First-principles data

Q: What does DFT (r2SCAN) give for tetragonal Zr3SnO8 (I-42m) (remark: doubtful: the cell and its end members may not have kept one structure)?
A: The formation energy referenced to the P42/nmc phases of ZrO2 and SnO2 is -10.97 meV atom⁻¹.